Calculated properties

Formula	Space group	System	Method	Remark	Result
a-Se-As (8 at.% As, balance Se)	-	-	r²SCAN+rVV10	a learned potential made the glass; this method failed its lab check; its conductivities tend to be low	Allen-Feldman thermal conductivity at 600 K 0.130 W m-1 K-1
tetragonal Ga₂ScAg₃Se₆	I-4	-	PET-MAD-S 1.6 (machine-learned potential)	-	heat of formation -0.7 eV per atom
tetragonal Rh₄ThB₄(001)	P4₂/nmc	terminated by a half-occupied layer of Th over Rh₂B₂	r²SCAN	-	shift of the outer Th atoms toward the vacuum, relative to the slab midplane -0.29 Å
Mg4CdS5	I-4m2	at 600 K	r²SCAN	-	ω at 50% κ_ph accumulation 76 cm^-1; ω at 90% κ_ph accumulation 165 cm^-1
Cu2MnSiSe4	I-42m	+1.6% biaxial strain in the (001) plane	M06-SX	-	largest atomic spin magnetic moment 4.562 Bohr magnetons
tetragonal RuV₂	I4/mmm	-	LDA	-	incompressibility 270 GPa
CuSnSb	I4mm	-	LDA	-	D(E) averaged from about 0.2 eV below to about 0.2 eV above E_F 0.432 states/eV per atom; average Fermi velocity 8.713 10⁵ m/s
Ca2Mg2Zn15	R-3m	(0001) surface	r²SCAN	-	E_ad (intact N₂, r2SCAN) -0.24 eV
Cs2AlBSe4	C2	-	r²SCAN+rVV10	-	valence-band separation E_v1 − E_v2 0.44 eV
monoclinic In₂Ag₂TeS₃	C2	-	HSE	-	clamped-ion dielectric permittivity ε(∞) 6.64; refraction index 2.58; birefringence 0.057; R (below E_g) 0.194; electronic dipole polarizability 32.7 Å³ per formula unit
Ca8Ga2Al	C2/m	(100) surface, ending in Ca over Al	r²SCAN	-	work function φ 2.8 eV
tetragonal Au₂Sr₅O₈	I4/mmm	-	r²SCAN	-	frequency of the highest polar LO mode 619 cm^-1
monoclinic ScSr₂KCl₈	P2/m	-	r²SCAN+rVV10	-	m_e* at 13° from a 11 mₑ; conduction-band effective mass at 13° from the normal to the (001) plane 17 mₑ
cubic Cu₆TlO₈I	Fm-3m	-	r²SCAN	-	ω_p 1.65 eV; rms Fermi velocity ⟨v_F²⟩^(1/2) 2.16 ×10⁵ m/s; ρλ 42.7 ×10⁻¹⁶ Ω m²; transport spin polarisation 91 %
tetragonal AgCo₂Zr₂	P4/mbm	-	r²SCAN	-	average net Bader charge per Zr atom 1.47 e; average net Bader charge per Co atom -1.07 e; average net Bader charge per Ag atom -0.80 e
Hf2NbSn	P4/mmm	-	r²SCAN	-	stiffness coefficient c11 188 GPa; stiffness coefficient c12 105 GPa; stiffness coefficient c13 108 GPa; stiffness coefficient c33 179 GPa; stiffness coefficient c44 97.5 GPa; stiffness coefficient c66 50.4 GPa
Cu2MnGaTe4	I-42m	-	r²SCAN+rVV10	-	298 K rms displacement ⟨u_c²⟩^(1/2) of copper atoms 0.137 Å; root-mean-square displacement of copper perpendicular to the c axis at 298 K 0.132 Å; 298 K rms displacement ⟨u_c²⟩^(1/2) of manganese atoms 0.130 Å; root-mean-square displacement of manganese perpendicular to the c axis at 298 K 0.127 Å; 298 K rms displacement ⟨u_c²⟩^(1/2) of gallium atoms 0.119 Å; root-mean-square displacement of gallium perpendicular to the c axis at 298 K 0.124 Å
PdSb2F12	P-1	-	r²SCAN+rVV10	-	stiffness coefficient c24 6.1 GPa; stiffness coefficient c25 -0.3 GPa; stiffness coefficient c26 2.0 GPa; stiffness coefficient c34 3.9 GPa; stiffness coefficient c35 -3.1 GPa; stiffness coefficient c36 -3.1 GPa
orthorhombic In₄BaO₇	Cmcm	-	HSE	-	computed minimum direct band gap 2.31 eV; computed band gap including spin-orbit coupling 2.30 eV
monoclinic IrRh₅B₄	C2/m	-	r²SCAN	-	number of electrons in occupied 4d states per Rh atom 8.1; normalized first moment of the occupied Rh 4d projected density of states about E_F -3.24 eV; number of electrons in occupied 5d states per Ir atom 7.8; normalized first moment of the occupied Ir 5d projected density of states about E_F -4.02 eV; number of electrons in occupied 2p states per B atom 2.3; normalized first moment of the occupied B 2p projected density of states about E_F -4.82 eV
CaAl2Si2-type Mg₂BaAs₂(0001)	-	terminated by a half-occupied layer of Ba over As, from the bulk band edges	HSE	The ionisation energy lies outside the usual range, so it may be wrong	conduction band minimum below the vacuum level 0.0 eV
orthorhombic Ru₅V₇	Cmmm	-	r²SCAN	-	V 3d projected DOS at the Fermi level (states/eV per V atom) 1.12; Ru 4d projected DOS at the Fermi level (states/eV per Ru atom) 0.43
monoclinic C₁₄H₈N₂	P2₁/c	-	r²SCAN+rVV10	-	nearest-neighbour bond length d(C–H) 1.08 Å; nearest-neighbour bond length d(C–N) 1.33 Å; d_NN(C–C) 1.36 Å
triclinic HgI₂Cl	P1	Te_{I} (site 3 of 4), substituted fraction x = 1/16	r²SCAN+D4	doubtful: it includes the strain energy of another functional's geometry	substitutional energy 1.3 eV